According to r2SCAN, Fe0.72Co0.18P0.1 metallic glass (remark: a learned potential made the glass; some cells are partly ordered) has a harmonic heat capacity (500 K) of 0.447 J/(g K) and a harmonic heat capacity (600 K) of 0.452 J/(g K).
At the r2SCAN level, NPr3S3 (space group Pnma) shows a bulk over shear modulus of 1.83, a longitudinal sound speed of 4.30 km/s, a transverse sound speed of 2.42 km/s, a mean sound speed of 2.69 km/s, a Debye temperature of 278 K and a minimum lattice thermal conductivity of 0.61 W/(m K).
According to r2SCAN, IrTe6V2 (space group C2/m) has a sizes of spin moments (with spin-orbit coupling, V) of 1.92 μB.
According to r²SCAN+rVV10, ordered Hg0.5Cd0.5Te0.5Se0.5 (space group R3m) has an electrons per atom (filled shells, Hg 5d) of 10, a band centre from the Fermi level (filled shells, Hg 5d) of -6.96 eV, an electrons per atom (filled shells, Cd 4d) of 10, a band centre from the Fermi level (filled shells, Cd 4d) of -8.70 eV, an electrons per atom (filled shells, Te 5s) of 1.9 and a band centre from the Fermi level (filled shells, Te 5s) of -11.24 eV.
At the r2SCAN level, Cu4NbTi (space group Immm) shows a mean Bader charge (Ti) of 1.24 e, a mean Bader charge (Nb) of 0.78 e and a mean Bader charge (Cu) of -0.50 e.
According to r²SCAN+rVV10 and r²SCAN, BaAg2SiTeSe3 (space group P1) (remark: signs depend on the cell's orientation) has a piezoelectric stress coefficient (e11) of 0.25 C/m², a piezoelectric stress coefficient (e12) of 0.03 C/m², a piezoelectric stress coefficient (e13) of 0.17 C/m², a piezoelectric stress coefficient (e14) of -0.01 C/m², a piezoelectric stress coefficient (e15) of 0.02 C/m² and a piezoelectric stress coefficient (e16) of -0.03 C/m².
According to HSE06, IrF5 (space group C2/c) has a calculated least direct gap of 1.81 eV.
According to r2SCAN, Y2Ag2Te (space group P-6m2) (on the lattice of Y2Cu2Te) has a lowest optical phonon at the zone centre (negative if imaginary) of -90.26 cm⁻¹.
At the HSE06+BSE level, LuZnF5 (space group C2/c) (remark: doubtful) shows a binding energy of the lowest direct exciton of 2.753 eV, an energy of the lowest bright exciton of 5.256 eV and a refractive index at 589 nm with excitons of 1.512.
At the r2SCAN level, AgCu3 (space group I4/mmm) shows a reflectance (450 nm) of 56 %, a reflectance (550 nm) of 67 %, a reflectance (633 nm) of 75 % and a reflectance (650 nm) of 79 %.
At the r²SCAN with spin–orbit coupling level, As2Be2Mg (space group P-3m1) (remark: The undoped crystal's own electrons and holes change the coefficient by 10 μV/K or more up to 10¹⁸ per cm³ at 900 K, and the second set's often at heavier doping and lower temperature too. Those values hang on the gap, and on giving electrons and holes the same relaxation time. r2SCAN usually makes a gap too narrow. HSE06 gives these bands a gap of 0.84 eV) shows a undoped conductivity over relaxation time (a, 600 K) of 0.0026 ×10¹⁸ per Ω m s, a undoped conductivity over relaxation time (a, 900 K) of 0.057 ×10¹⁸ per Ω m s, a undoped conductivity over relaxation time (c, 600 K) of 0.0026 ×10¹⁸ per Ω m s and a undoped conductivity over relaxation time (c, 900 K) of 0.059 ×10¹⁸ per Ω m s.
According to rMS-RPBEl, CCo2Sc (space group P6_222) (uniaxially strained by +2.4% along [1-100]) has a density of states within about 0.4 eV of the Fermi level of 0.838 states/eV per atom.
According to r2SCAN, LaNi2SnGe (space group P4/nmm) has an absorption of a small sphere in water (400 to 700 nm) of 19 μm²/μm³ and an absorption of a small sphere in water (700 to 1350 nm) of 7.9 μm²/μm³.
At the a search for surface states (r²SCAN) level, RaGa4O7 (space group P63/m) (remark: may differ on a face or cut of like energy) shows a calculated part of the gap that surface states fill of 0.51 eV, a calculated reach of filled surface states into the gap of 0.39 eV and a calculated reach of empty surface states into the gap of 0.13 eV.
According to r²SCAN with HSE06 band edges, substitutional N on the O site (N(O)) in V2O5 (vanadium pentoxide) (space group Cc) (on the 4a site, fractional coordinates 0.33, 0.5, 0.32) (remark: further charges may be stable) has a zero phonon line (hole capture at charge -1) of 1.56 eV, a relaxation energy (hole capture at charge -1) of 0.84 eV, a mean phonon energy (hole capture at charge -1) of 69 meV, a lower bound on the Huang Rhys factor (hole capture at charge -1) of 12.2, a classical barrier to nonradiative capture (hole capture at charge -1) of 0.15 eV and an emission peak if radiative (hole capture at charge -1) of 0.72 eV.
At the HSE06 level, Mo2Nb3W6 (space group C2/m) shows a volume of 16.2 Å³ per atom.
At the r2SCAN level, Cr2Pt2AlGe (space group P-6m2) shows a density of 11.04 g/cm³, an energy above competing phases of -29 meV/atom, a cohesive energy of 4.87 eV/atom and a states at Fermi level of 0.33 per eV per atom.
At the r²SCAN+U level, BiCr2MnO8 (space group Cmmm) shows a reflectance (450 nm) of 26 %, a reflectance (550 nm) of 23 %, a reflectance (633 nm) of 25 % and a reflectance (650 nm) of 25 %.
According to r²SCAN+rVV10, Se9V2 (space group C2/c) (300 K) has a median speed (heat carriers along the worst direction) of 1.0 km/s and a median lifetime (heat carriers along the worst direction) of 19 ps.
At the r²SCAN+U level, AgO5PbPu (space group C2/c) shows a field gradient Vzz (Ag) of -12.3 ×10²¹ V/m², a field gradient's asymmetry (Ag) of 0.45, a field gradient Vzz (Pb) of 14.3 ×10²¹ V/m² and a field gradient's asymmetry (Pb) of 0.91.
At the HSE06 with spin–orbit coupling level, AlAs/AlAs0.125P0.875 on GaAs(001) shows an electron barrier from the first layer into the second of -0.396 eV, a hole barrier from the first layer into the second of 0.289 eV, a calculated first layer's gap of 1.971 eV and a calculated second layer's gap of 1.864 eV.
At the r2SCAN level, AlIr3La2Si4 (space group P-4m2) shows a formation energy of -0.96 eV per atom.
At the r²SCAN+rVV10 level, NiRe2O8 (nickel perrhenate) (space group P-3m1) (+3% equibiaxial strain in (0001)) (remark: without LO-TO splitting) shows a highest zone-center phonon of 1027 cm⁻¹.
According to HSE06, Ba8O18Pd4Sc3 (space group Pm-3m) has a calculated gap of one spin of 2.30 eV.
According to r²SCAN+rVV10 with HSE06 band edges, a Ge antisite on the S site (GeS) in GePdS3 (space group C2/m) (Wyckoff 4i, x = 0.42, y = 0, z = 0.71, growth conditions giving the defect its lowest formation energy) (remark: further charges may be stable) has a formation energy with Fermi level in mid gap of 2.42 eV.
According to r2SCAN, CoFe2Ti3 (space group P-3m1) has a mean Bader charge (Ti) of 1.28 e, a mean Bader charge (Fe) of -1.28 e and a mean Bader charge (Co) of -1.27 e.
At the HSE06 level, the (01-11) surface of Ca10(PO4)6Se (space group P-3) (ending in half a plane of O over half a plane of Ca, half a plane of O and O, from the bulk band edges) shows a surface electron affinity of 0.43 eV.
At the r²SCAN+U level, F34Fe7Pb7 (space group P-1) shows an electron density of states mass of 18 m_e, an effective density of conduction states at 300 K of 2e+21 per cm³, a distance to the next conduction band of its spin of 0.00 eV, a distance to the conduction bottom of the other spin of 0.04 eV, a hole density of states mass of 14 m_e and an effective density of valence states at 300 K of 1.4e+21 per cm³.
At the r2SCAN level, CaGaPtSn (space group Amm2) shows a bulk modulus of 76 GPa.
At the r²SCAN with HSE06 band edges level, Tb on Zn's site in wurtzite ZnSe (space group P63mc) (in the growth that favours it most) shows a formation energy with Fermi level in mid gap of 1.07 eV.
At the r2SCAN level, Pt5RhRu4 (space group P4/mmm) shows a volume of 14.4 Å³ per atom.
At the HSE06 with spin–orbit coupling level, electrons in CuCdAlS3 (space group Cm) shows a Seebeck coefficient at 900 K (doping 1e+18 per cm³) of -448 μV/K, a Seebeck coefficient at 900 K (doping 1e+19 per cm³) of -255 μV/K and a Seebeck coefficient at 900 K (doping 1e+20 per cm³) of -98 μV/K.